First-principles data

At the r²SCAN level, CeTcSi (space group Pnma) shows a cerium 5d density of states at the Fermi energy per eV per cerium atom of 0.64, a cerium 4f density of states at the Fermi energy per eV per cerium atom of 1.52, a technetium 4d density of states at the Fermi energy per eV per technetium atom of 0.93 and a silicon 3p density of states at the Fermi energy per eV per silicon atom of 0.31. At the r²SCAN level, Hf4ScS8 (space group R-3m) shows a scandium 3d density of states at the Fermi energy per eV per scandium atom of 0.61, a hafnium 5d density of states at the Fermi energy per eV per hafnium atom of 0.61 and a sulfur 3p density of states at the Fermi energy per eV per sulfur atom of 0.082. At the r²SCAN level, Pt3SrAs (space group I4mm) shows a strontium 4d density of states at the Fermi energy per eV per strontium atom of 0.43, a platinum 5d density of states at the Fermi energy per eV per platinum atom of 0.54, an arsenic 4s density of states at the Fermi energy per eV per arsenic atom of 0.10 and an arsenic 4p density of states at the Fermi energy per eV per arsenic atom of 0.58. At the r²SCAN level, Ta5Ti (space group P21/m) shows a titanium 3d density of states at the Fermi energy per eV per titanium atom of 1.66 and a tantalum 5d density of states at the Fermi energy per eV per tantalum atom of 1.08. According to r²SCAN, GaIn2AgBa (space group I4mm) has a barium 5d density of states at the Fermi energy per eV per barium atom of 0.43, a silver 4d density of states at the Fermi energy per eV per silver atom of 0.054, an indium 5s density of states at the Fermi energy per eV per indium atom of 0.074, an indium 5p density of states at the Fermi energy per eV per indium atom of 0.34, a gallium 4s density of states at the Fermi energy per eV per gallium atom of 0.028 and a gallium 4p density of states at the Fermi energy per eV per gallium atom of 0.36. According to r²SCAN, Zn3Al (space group P4/mmm) has a zinc 3d density of states at the Fermi energy per eV per zinc atom of 0.010 and an aluminum 3p density of states at the Fermi energy per eV per aluminum atom of 0.25. At the r²SCAN level, CoNi3Ba4S8 (space group Amm2) shows a barium 5d density of states at the Fermi energy per eV per barium atom of 0.076, a nickel 3d density of states at the Fermi energy per eV per nickel atom of 0.91, a cobalt 3d density of states at the Fermi energy per eV per cobalt atom of 0.48 and a sulfur 3p density of states at the Fermi energy per eV per sulfur atom of 0.15. According to r²SCAN, Y2Ni7P4 (space group Pmn21) has an yttrium 4d density of states at the Fermi energy per eV per yttrium atom of 0.49, a nickel 3d density of states at the Fermi energy per eV per nickel atom of 0.61 and a phosphorus 3p density of states at the Fermi energy per eV per phosphorus atom of 0.31. According to r²SCAN, Al3MnY (space group Pnma) has an yttrium 4d density of states at the Fermi energy per eV per yttrium atom of 0.59, a manganese 3d density of states at the Fermi energy per eV per manganese atom of 0.76 and an aluminum 3p density of states at the Fermi energy per eV per aluminum atom of 0.21. At the r2SCAN+rVV10 level, KAgZrTeSe2 (space group P21/m) shows a silver 4d density of states at the Fermi energy per eV per silver atom of 0.008, a zirconium 4d density of states at the Fermi energy per eV per zirconium atom of 0.099, a tellurium 5s density of states at the Fermi energy per eV per tellurium atom of 0.00, a tellurium 5p density of states at the Fermi energy per eV per tellurium atom of 0.044 and a selenium 4p density of states at the Fermi energy per eV per selenium atom of 0.006. According to r²SCAN, Sn4PtNiCa2 (space group Amm2) has a calcium 3d density of states at the Fermi energy per eV per calcium atom of 0.23, a nickel 3d density of states at the Fermi energy per eV per nickel atom of 0.39, a platinum 5d density of states at the Fermi energy per eV per platinum atom of 0.17, a tin 5s density of states at the Fermi energy per eV per tin atom of 0.070 and a tin 5p density of states at the Fermi energy per eV per tin atom of 0.27. At the r2SCAN+U level, Fe2Mn6Ca7SrO24 (space group Amm2) shows a strontium 4d density of states at the Fermi energy per eV per strontium atom of 0.002, a calcium 3d density of states at the Fermi energy per eV per calcium atom of 0.004, a manganese 3d density of states at the Fermi energy per eV per manganese atom of 0.033, an iron 3d density of states at the Fermi energy per eV per iron atom of 0.18 and an oxygen 2p density of states at the Fermi energy per eV per oxygen atom of 0.071. According to r²SCAN, InZn2Ba3 (space group P4/mmm) has a barium 5d density of states at the Fermi energy per eV per barium atom of 0.75, a zinc 3d density of states at the Fermi energy per eV per zinc atom of 0.004, an indium 5s density of states at the Fermi energy per eV per indium atom of 0.048 and an indium 5p density of states at the Fermi energy per eV per indium atom of 0.74. According to r²SCAN, InFeZr2 (space group P4/mmm) has a zirconium 4d density of states at the Fermi energy per eV per zirconium atom of 0.53, an iron 3d density of states at the Fermi energy per eV per iron atom of 0.32, an indium 5s density of states at the Fermi energy per eV per indium atom of 0.010 and an indium 5p density of states at the Fermi energy per eV per indium atom of 0.14. According to r2SCAN+rVV10, ZnMo6Te6 (space group C2) has a zinc 3d density of states at the Fermi energy per eV per zinc atom of 0.001, a molybdenum 4d density of states at the Fermi energy per eV per molybdenum atom of 0.10, a tellurium 5s density of states at the Fermi energy per eV per tellurium atom of 0.001 and a tellurium 5p density of states at the Fermi energy per eV per tellurium atom of 0.022. At the r²SCAN level, PdFeSc4 (space group C2/c) shows a scandium 3d density of states at the Fermi energy per eV per scandium atom of 0.66, an iron 3d density of states at the Fermi energy per eV per iron atom of 0.57 and a palladium 4d density of states at the Fermi energy per eV per palladium atom of 0.12. According to r²SCAN, CrRhAl2 (space group Fm-3m) has a chromium 3d density of states at the Fermi energy per eV per chromium atom of 0.52, a rhodium 4d density of states at the Fermi energy per eV per rhodium atom of 0.39 and an aluminum 3p density of states at the Fermi energy per eV per aluminum atom of 0.13. At the r²SCAN level, Au2IrRhLa4 (space group P2/m) shows a lanthanum 5d density of states at the Fermi energy per eV per lanthanum atom of 0.52, a lanthanum 4f density of states at the Fermi energy per eV per lanthanum atom of 0.058, a rhodium 4d density of states at the Fermi energy per eV per rhodium atom of 0.079, an iridium 5d density of states at the Fermi energy per eV per iridium atom of 0.081 and a gold 5d density of states at the Fermi energy per eV per gold atom of 0.028. According to r²SCAN, Ti4Ir7Si6 (space group Im-3m) has a titanium 3d density of states at the Fermi energy per eV per titanium atom of 0.74, an iridium 5d density of states at the Fermi energy per eV per iridium atom of 0.17 and a silicon 3p density of states at the Fermi energy per eV per silicon atom of 0.068. At the r²SCAN level, BaNi2Ge2 (space group C2/m) shows a barium 5d density of states at the Fermi energy per eV per barium atom of 0.24, a nickel 3d density of states at the Fermi energy per eV per nickel atom of 0.43, a germanium 4s density of states at the Fermi energy per eV per germanium atom of 0.037 and a germanium 4p density of states at the Fermi energy per eV per germanium atom of 0.28. According to r2SCAN+rVV10, AgLa2Sb (space group P4/mmm) has a lanthanum 5d density of states at the Fermi energy per eV per lanthanum atom of 0.98, a lanthanum 4f density of states at the Fermi energy per eV per lanthanum atom of 0.10, a silver 4d density of states at the Fermi energy per eV per silver atom of 0.047, an antimony 5s density of states at the Fermi energy per eV per antimony atom of 0.010 and an antimony 5p density of states at the Fermi energy per eV per antimony atom of 0.14. At the r²SCAN level, ScZr2Ag (space group Cm) shows a scandium 3d density of states at the Fermi energy per eV per scandium atom of 0.76, a zirconium 4d density of states at the Fermi energy per eV per zirconium atom of 0.94 and a silver 4d density of states at the Fermi energy per eV per silver atom of 0.066. At the r²SCAN level, Au4AgMg2La (space group R-3m) shows a lanthanum 5d density of states at the Fermi energy per eV per lanthanum atom of 0.85, a lanthanum 4f density of states at the Fermi energy per eV per lanthanum atom of 0.092, a silver 4d density of states at the Fermi energy per eV per silver atom of 0.033 and a gold 5d density of states at the Fermi energy per eV per gold atom of 0.052. At the r²SCAN level, Pd7Co (space group I4/mmm) shows a cobalt 3d density of states at the Fermi energy per eV per cobalt atom of 1.11 and a palladium 4d density of states at the Fermi energy per eV per palladium atom of 0.90. According to r²SCAN, MgCuSi2P4 (space group I-4) has a copper 3d density of states at the Fermi energy per eV per copper atom of 0.80, a silicon 3p density of states at the Fermi energy per eV per silicon atom of 0.091 and a phosphorus 3p density of states at the Fermi energy per eV per phosphorus atom of 0.84. According to r²SCAN, Ti3Ni7 (space group P-1) has a titanium 3d density of states at the Fermi energy per eV per titanium atom of 0.89 and a nickel 3d density of states at the Fermi energy per eV per nickel atom of 0.47. According to r²SCAN, AlFe14Mo (space group Cmmm) has a molybdenum 4d density of states at the Fermi energy per eV per molybdenum atom of 0.83, an iron 3d density of states at the Fermi energy per eV per iron atom of 0.48 and an aluminum 3p density of states at the Fermi energy per eV per aluminum atom of 0.21. At the r²SCAN level, Pd2Sc5 (space group Ibam) shows a scandium 3d density of states at the Fermi energy per eV per scandium atom of 1.01 and a palladium 4d density of states at the Fermi energy per eV per palladium atom of 0.13. At the r²SCAN level, Nb12PtZn3 (space group Pmmm) shows a niobium 4d density of states at the Fermi energy per eV per niobium atom of 1.12, a platinum 5d density of states at the Fermi energy per eV per platinum atom of 0.27 and a zinc 3d density of states at the Fermi energy per eV per zinc atom of 0.039. According to r²SCAN, Ga5Zn (space group P4/mmm) has a zinc 3d density of states at the Fermi energy per eV per zinc atom of 0.009, a gallium 4s density of states at the Fermi energy per eV per gallium atom of 0.12 and a gallium 4p density of states at the Fermi energy per eV per gallium atom of 0.23. At the r²SCAN level, Zr2Ta2Ru (space group I4/mmm) shows a zirconium 4d density of states at the Fermi energy per eV per zirconium atom of 0.80, a tantalum 5d density of states at the Fermi energy per eV per tantalum atom of 1.03 and a ruthenium 4d density of states at the Fermi energy per eV per ruthenium atom of 0.43. At the r²SCAN level, Hg2La (space group P6/mmm) shows a lanthanum 5d density of states at the Fermi energy per eV per lanthanum atom of 1.13, a lanthanum 4f density of states at the Fermi energy per eV per lanthanum atom of 0.16 and a mercury 5d density of states at the Fermi energy per eV per mercury atom of 0.020.